Formula; System; Functional; ΔEf(q = 0) with the Fermi energy at the VBM [eV]
monoclinic Ag₂CO₃; S_O, site 2e at 0.97 0.25 0.96, in equilibrium with the phases into which the crystal would decompose; r2SCAN with HSE06 band edges; 3.99